First-principles data

ZnGa$_{2}$Se$_{2}$S$_{2}$ (P1) | DFT (r2SCAN) | bulk over shear modulus 1.61 | longitudinal sound speed 4.41 km/s | transverse sound speed 2.57 km/s | mean sound speed 2.85 km/s | Debye temperature 300 K | minimum lattice thermal conductivity 0.66 W/(m K)
Cr$_{4}$Ga (I4/m) | DFT (r2SCAN) (remark: metallic, and in good metals electrons carry most of the heat) | bulk over shear modulus 0.93 | longitudinal sound speed 6.10 km/s | transverse sound speed 4.05 km/s | mean sound speed 4.43 km/s | Debye temperature 557 K | minimum lattice thermal conductivity 1.4 W/(m K)